r2SCAN predicts that tetragonal Ga5CoTa (P4/mmm, No. 123) has an absorption of a small sphere in water (400 to 700 nm) of 14 μm²/μm³ and an absorption of a small sphere in water (700 to 1350 nm) of 5.6 μm²/μm³.
r²SCAN+rVV10 predicts that monoclinic La4NSe2S (P2/m, No. 10) has an absorption of a small sphere in water (400 to 700 nm) of 19 μm²/μm³ and an absorption of a small sphere in water (700 to 1350 nm) of 17 μm²/μm³.